Calculated properties

Calculations on La3Ag3Bi4 (space group I-43d) with MACE-MPA-0 (machine-learned potential) yield a volume of the conventional unit cell of 1133 Å³, a number of formula units Z of 4 and a volume per atom of 28.33 Å³.
Calculations on BaCe2CuS5 (space group I4/mcm) with DFT (r2SCAN) yield a conventional cell volume of 811.4 Å³ and a number of formula units Z of 4.
With WC, we obtain for platinum (space group Fm-3m) a volume of the unit cell (4 atoms) of 60.59 Å³ and a volume per atom of 15.15 Å³.
With hybrid DFT (HSE06), we obtain for BaLaV2O6 (space group P4/nmm) a volume of the conventional unit cell (Z = 2) of 241.2 Å³.
Calculations on Fe2Co3Pd3 (space group R-3m) with DFT (PBEsol) yield a volume of the unit cell (hexagonal axes, 24 atoms) of 299.7 Å³.
With DFT (PBE), we obtain for IrSn4 (space group Ccce) a cell volume V of 478.4 Å³ and a number of formula units Z of 4.
Calculations on AgHfZn4 (space group P6/mmm) with DFT (r2SCAN) yield a conventional cell volume (Z = 1) of 95.54 Å³.
With hybrid DFT (HSE06), we obtain for MgCd3Zn2Se6 (space group P3m1) a unit cell volume of 318.7 Å³ and a number of atoms in the cell of 12.